KV2SbO8 (Pnma) was studied in r²SCAN, where its bulk modulus B_0 equals 37 GPa.
A nearest-neighbor S(As)–H(i) pair in zincblende GaAs was studied in r²SCAN, where its binding energy E_b (positive = bound) for (S(As)–H(i))^•• formed from S(As)^• + H(i)^• equals -0.35 eV and its binding energy E_b (positive = bound) for (S(As)–H(i))^× formed from S(As)^• + H(i)′ equals 0.82 eV.
Within r²SCAN, ScZrPt6 (P4/mmm) is found to have an unscreened Drude plasma frequency ħω_p of 3.81 eV, a smallest principal Drude plasma energy ħω_p of 3.69 eV, an energy of the lowest plasmon mode of 12.47 eV, a solar absorptance α_s (opaque) of 44 %, a VLT (10 nm film) of 13 % and a hyperbolic window width of 0.00 eV.
Within r²SCAN, W2MoMn3B4 (Amm2) is found to have a maximum ρλ over the transport axes of 30.1 ×10⁻¹⁶ Ω m².